Q: What does PBE give for Al3AsP2 (Cmc21)?
A: The unit cell volume is 522.2 Å³ and the number of atoms in the cell is 24.

Task: estimate the CHGNet 0.3.0 (machine-learned potential) result for zinc-blende GeC (F-43m).
Answer: unit cell volume 97.65 Å³, number of formula units Z 4 and volume per atom 12.21 Å³

Task: estimate the r2SCAN result for Zn$_2$Cd$_2$S$_3$Se (No. 35).
Answer: unit cell volume 369.8 Å³, number of formula units Z 2 and volume per atom 23.11 Å³

Q: What does r2SCAN give for barium trisulfide (No. 12)?
A: The cell volume (8 atoms) is 199.5 Å³.

Q: What does r2SCAN give for NiBa$_3$O$_5$ (No. 140)?
A: The unit-cell volume is 612.7 Å³, the number of formula units Z is 4 and the volume per atom is 17.02 Å³.

Q: What does PBEsol give for Ga$_8$SbP$_7$ (No. 216)?
A: The conventional cell volume is 1349 Å³ and the number of formula units Z is 4.

Q: What does PBE give for TiAu2 (I4/mmm)?
A: The unit cell volume (Z = 2) is 103.9 Å³.

Task: estimate the HSE06+D3(BJ) result for PN2F5 (P1).
Answer: unit cell volume 137.8 Å³ and number of atoms in the cell 8